Compound; Symmetry; Method; Result
NbLaBa2O6; I4/m; r2SCAN; "gap slope with pressure 12.5 meV/GPa; calculated gap slope with log volume -1.58 eV; calculated least direct gap slope with log volume -3.11 eV; hydrostatic bulk modulus 126 GPa"
MnSnF6; R-3; r²SCAN+U; "gap slope with pressure -24.2 meV/GPa; calculated gap slope with log volume 0.30 eV; calculated least direct gap slope with log volume 0.30 eV; log moment slope with log volume -0.01; hydrostatic bulk modulus 12.5 GPa"
ordered BeSe0.5S0.5; I-42d; r2SCAN; "gap slope with pressure -22.3 meV/GPa; calculated gap slope with log volume 1.96 eV; calculated least direct gap slope with log volume 1.96 eV; hydrostatic bulk modulus 88.1 GPa"
Sr4V2O21Se6; Fdd2; r2SCAN; "gap slope with pressure -17.1 meV/GPa; calculated gap slope with log volume 0.52 eV; calculated least direct gap slope with log volume 0.31 eV; hydrostatic bulk modulus 30.3 GPa"
Ba3SeS2; C2/c; r²SCAN+rVV10; "gap slope with pressure -36.1 meV/GPa; calculated gap slope with log volume 1.60 eV; calculated least direct gap slope with log volume 2.06 eV; hydrostatic bulk modulus 44.4 GPa"
AgYBaTe3; P2_1/m; r²SCAN+rVV10; "gap slope with pressure -61.2 meV/GPa; calculated gap slope with log volume 2.22 eV; calculated least direct gap slope with log volume 1.52 eV; hydrostatic bulk modulus 36.3 GPa"
CuTi2(PO4)3; R-3c; r2SCAN; "gap slope with pressure -10.5 meV/GPa; calculated gap slope with log volume 1.33 eV; calculated least direct gap slope with log volume 1.48 eV; hydrostatic bulk modulus 128 GPa"
C16H12Cl2CoN8; P-1; r²SCAN+rVV10; "gap slope with pressure -23.9 meV/GPa; calculated gap slope with log volume 0.44 eV; calculated least direct gap slope with log volume 0.30 eV; log moment slope with log volume 0.00; hydrostatic bulk modulus 18.3 GPa"